Calculated properties

Ca₃Au₈Sb₃ (C2/m)
functional: DFT-r2SCAN
energy above the convex hull: 58 meV per atom
cohesion energy: 3.49 eV/atom
D(EF): 0.28 per eV per atom
bare linear specific-heat coefficient γb: 9.4 mJ/(mol K²)
ρ_calc: 10.92 g/cm^3
ΔHf (incl. SOC): -0.539 eV/atom

α-SnS (Pnma), at 3 GPa
functional: DFT-PBEsol
lowest optical-branch frequency at the BZ center (negative for an imaginary mode): 36.31 cm^-1
directionally averaged linear coefficient of thermal expansion (CTE) at 300 K: 10.69 ×10⁻⁶ K⁻¹
Gruneisen gamma at 300 K: 0.986
molar heat capacity at constant pressure and 300 K: 47.78 J/(mol K)
entropy S at T = 298.15 K: 75.08 J/(mol K)
lab value: SnS (B29, Pnma) at ambient pressure: heat capacity = 49.3 J/(mol K) (298.15 K); SnS (orthorhombic, Pnma) at ambient pressure: standard entropy = 77 J/(mol K) (298 K); SnS (α, Pnma) at ambient pressure: linear thermal expansion coefficient = 14.1 10⁻⁶/K (300 K, average over axes)

Sr4MgSb3O12 (Im-3m)
functional: DFT-r2SCAN
energy above the convex hull: 75 meV per atom
cohesion energy: 4.94 eV/atom
D(EF): 0.07 per eV per atom
bare linear specific-heat coefficient γb: 3.4 mJ/(mol K²)
ρ_calc: 5.83 g/cm^3
ΔHf (incl. SOC): -2.403 eV/atom

Ti₄CN₃ (Pm-3m), element: Ti
functional: r²SCAN, harmonic
high-to-low edge ratio of the lowest-lying vibrational band gap at the r2SCAN level (1 if no gap opens): 1.31
r2SCAN-calculated energy of zero-point motion: 76.1 meV per atom
S_vib(298 K, r2SCAN): 114.4 J/(mol K)
centroid of the Ti-projected phonon DOS calculated with r2SCAN: 268 cm^-1
r²SCAN average force constant of titanium: 219 N/m
square root of the one-axis MSD of titanium atoms at 0 K calculated with the r²SCAN functional: 0.038 Å

Sr₄RuO₆ (R-3c)
functional: DFT-r2SCAN
heat capacity at 50 K and constant volume: 44 J/(mol K)
heat capacity at 100 K and constant volume: 113 J/(mol K)
heat capacity at 200 K and constant volume: 197 J/(mol K)
heat capacity at 298 K and constant volume: 232 J/(mol K)
heat capacity at 600 K and constant volume: 262 J/(mol K)
heat capacity at 1000 K and constant volume: 270 J/(mol K)

K2MnI2Br4 (C2/m)
functional: r²SCAN+U+rVV10
energy above the convex hull: 143 meV per atom
D(EF): 0.08 per eV per atom
bare linear specific-heat coefficient γb: 1.71 mJ/(mol K²)
ρ_calc: 4.05 g/cm^3
ΔHf (incl. SOC): -1.172 eV/atom

NbIrGa₅ (P4/mmm)
functional: PBEsol+DMFT
γ: 8.134 mJ/(mol K²)

PdRhTeO₆ (P-31c)
functional: DFT-r2SCAN
energy above the convex hull: 53 meV per atom
cohesion energy: 4.02 eV/atom
D(EF): 0.14 per eV per atom
bare linear specific-heat coefficient γb: 2.97 mJ/(mol K²)
ρ_calc: 7.06 g/cm^3
ΔHf (incl. SOC): -0.805 eV/atom

La3Ir3Sb4 (I-43d)
functional: DFT-r2SCAN
energy above the convex hull: 113 meV per atom
cohesion energy: 5.23 eV/atom
D(EF): 0.70 per eV per atom
bare linear specific-heat coefficient γb: 16.4 mJ/(mol K²)
ρ_calc: 9.90 g/cm^3
ΔHf (incl. SOC): -0.882 eV/atom

CdIn₂GeO₆ (R-3)
functional: DFT-PBEsol
lowest optical-branch frequency at the BZ center (negative for an imaginary mode): 90.74 cm^-1
directionally averaged linear coefficient of thermal expansion (CTE) at 300 K: 4.916 ×10⁻⁶ K⁻¹
Gruneisen gamma at 300 K: 0.760
molar heat capacity at constant pressure and 300 K: 198.9 J/(mol K)
entropy S at T = 298.15 K: 213.2 J/(mol K)

ordered Sr₀.₅Ca₀.₅Te₂ (P4/nbm)
functional: r²SCAN+rVV10
heat capacity at 50 K and constant volume: 39.3 J/(mol K)
heat capacity at 100 K and constant volume: 61.2 J/(mol K)
heat capacity at 200 K and constant volume: 70.8 J/(mol K)
heat capacity at 298 K and constant volume: 72.9 J/(mol K)
heat capacity at 600 K and constant volume: 74.4 J/(mol K)
heat capacity at 1000 K and constant volume: 74.7 J/(mol K)

Ba2Y2Bi2S (I4/mmm)
functional: r²SCAN+rVV10
energy above the convex hull: 57 meV per atom
cohesion energy: 4.44 eV/atom
D(EF): 0.82 per eV per atom
bare linear specific-heat coefficient γb: 13.51 mJ/(mol K²)
ρ_calc: 6.22 g/cm^3
ΔHf (incl. SOC): -1.378 eV/atom

Na₆PbO₅ (I4mm)
functional: DFT-r2SCAN
heat capacity at 50 K and constant volume: 44 J/(mol K)
heat capacity at 100 K and constant volume: 130 J/(mol K)
heat capacity at 200 K and constant volume: 223 J/(mol K)
heat capacity at 298 K and constant volume: 259 J/(mol K)
heat capacity at 600 K and constant volume: 288 J/(mol K)
heat capacity at 1000 K and constant volume: 295 J/(mol K)

Ba2Zn4AlSn3 (P-4m2)
functional: DFT-r2SCAN
energy above the convex hull: 13 meV per atom
cohesion energy: 2.76 eV/atom
D(EF): 0.27 per eV per atom
bare linear specific-heat coefficient γb: 6.3 mJ/(mol K²)
ρ_calc: 6.19 g/cm^3
ΔHf (incl. SOC): -0.427 eV/atom

Ca₂AuP₂ (C2/m)
functional: DFT-r2SCAN
energy above the convex hull: 85 meV per atom
cohesion energy: 3.91 eV/atom
D(EF): 0.08 per eV per atom
bare linear specific-heat coefficient γb: 0.95 mJ/(mol K²)
ρ_calc: 5.16 g/cm^3
ΔHf (incl. SOC): -1.047 eV/atom

PbICl (Pnma)
functional: r²SCAN+rVV10
heat capacity at 50 K and constant volume: 45.0 J/(mol K)
heat capacity at 100 K and constant volume: 63.0 J/(mol K)
heat capacity at 200 K and constant volume: 71.4 J/(mol K)
heat capacity at 298 K and constant volume: 73.2 J/(mol K)
heat capacity at 600 K and constant volume: 74.4 J/(mol K)
heat capacity at 1000 K and constant volume: 74.7 J/(mol K)

FeNi₂InN (P4/mmm)
functional: DFT-r2SCAN
energy above the convex hull: 49 meV per atom
cohesion energy: 4.35 eV/atom
D(EF): 0.20 per eV per atom
bare linear specific-heat coefficient γb: 2.40 mJ/(mol K²)
ρ_calc: 8.70 g/cm^3

ScNiRuIn (F-43m)
functional: DFT-r2SCAN
energy above the convex hull: 15 meV per atom
cohesion energy: 4.76 eV/atom
D(EF): 0.30 per eV per atom
bare linear specific-heat coefficient γb: 2.80 mJ/(mol K²)
ρ_calc: 8.42 g/cm^3

TiTe (I41md)
functional: PBEsol+DMFT
γ: 0.838 mJ/(mol K²)

Ca₂PbAlF₉ (P-1)
functional: r²SCAN+rVV10
phonon entropy Sph(50 K): 27 J/(mol K)
phonon entropy Sph(100 K): 86 J/(mol K)
phonon entropy Sph(200 K): 209 J/(mol K)
phonon entropy Sph(298 K): 309 J/(mol K)
phonon entropy Sph(600 K): 515 J/(mol K)
phonon entropy Sph(1000 K): 676 J/(mol K)

Zr5Co2Bi (I4/mcm)
functional: DFT-r2SCAN
energy above the convex hull: 89 meV per atom
cohesion energy: 5.28 eV/atom
D(EF): 0.97 per eV per atom
bare linear specific-heat coefficient γb: 18.32 mJ/(mol K²)
ρ_calc: 7.90 g/cm^3
ΔHf (incl. SOC): -0.241 eV/atom

rhodium diarsenide (RhAs₂) (P2₁/c)
functional: DFT-r2SCAN
phonon entropy Sph(50 K): 4.5 J/(mol K)
phonon entropy Sph(100 K): 21.6 J/(mol K)
phonon entropy Sph(200 K): 57.9 J/(mol K)
phonon entropy Sph(298 K): 84.3 J/(mol K)
phonon entropy Sph(600 K): 134.1 J/(mol K)
phonon entropy Sph(1000 K): 171.9 J/(mol K)

BaNi₂P₂ (I4/mmm), biaxially strained by +3.6% in the (001) plane, cell otherwise fixed
functional: PBEsol+DMFT
γ: 9.195 mJ/(mol K²)

wurtz-kesterite Ag₂FeSiS₄
functional: DFT-r2SCAN
phonon entropy Sph(50 K): 45.6 J/(mol K)
phonon entropy Sph(100 K): 102.4 J/(mol K)
phonon entropy Sph(200 K): 195.2 J/(mol K)
phonon entropy Sph(298 K): 262.4 J/(mol K)
phonon entropy Sph(600 K): 392.8 J/(mol K)
phonon entropy Sph(1000 K): 492.8 J/(mol K)

Co₃GaAl₂ (P4/mmm)
functional: PBEsol+DMFT
γ: 8.004 mJ/(mol K²)

Ti₂WRh, (110)-oriented slab, thickness ~9 Å, Hf replacing the outermost Ti atoms
functional: PBEsol+DMFT
γ: 9.196 mJ/(mol K²)

Ag₅Ge₂Te₇ (C2)
functional: r²SCAN+rVV10
energy above the convex hull: 14 meV per atom
cohesion energy: 3.01 eV/atom
D(EF): 0.40 per eV per atom
bare linear specific-heat coefficient γb: 13.2 mJ/(mol K²)
ρ_calc: 6.13 g/cm^3
ΔHf (incl. SOC): -0.049 eV/atom

MnInSn2Se5 (Cmc21)
functional: r²SCAN+rVV10
energy above the convex hull: 69 meV per atom
cohesion energy: 3.51 eV/atom
D(EF): 0.15 per eV per atom
bare linear specific-heat coefficient γb: 3.15 mJ/(mol K²)
ρ_calc: 5.60 g/cm^3
ΔHf (incl. SOC): -0.557 eV/atom

cesium nickel chloride (CsNiCl₃) (P6₃/mmc)
functional: r²SCAN+U+rVV10
phonon entropy Sph(50 K): 29.0 J/(mol K)
phonon entropy Sph(100 K): 74.0 J/(mol K)
phonon entropy Sph(200 K): 143.0 J/(mol K)
phonon entropy Sph(298 K): 189.0 J/(mol K)
phonon entropy Sph(600 K): 274.0 J/(mol K)
phonon entropy Sph(1000 K): 337.0 J/(mol K)

Ru4Ir4Co, (100) film, about 8 Å thick (on the ordered crystal's own axes)
functional: PBEsol+DMFT
γ: 40.266 mJ/(mol K²)

V₂MnCo₃Si₂ (Pn-3m), double counting: fixed, bands: pbesol, kelvin: 600
functional: PBEsol+DMFT at 600 K with a fixed double counting
share of the density of states projected onto magnetic ions at the poorer gap edge in dynamical mean-field theory (0 if there is no gap or a wide band sets it): 0.00 %
electronic heat capacity coefficient by DMFT: 48 mJ/(mol K²)

TiMoGe₂Si₂ (Amm2), -2% [001] uniaxial strain
functional: PBEsol+DMFT
γ: 6.078 mJ/(mol K²)